Computed values

Formula, Space group, Method, Calculated band gap [eV]
Mn6AlSi, "Pm-3, #200", r²SCAN, 0.0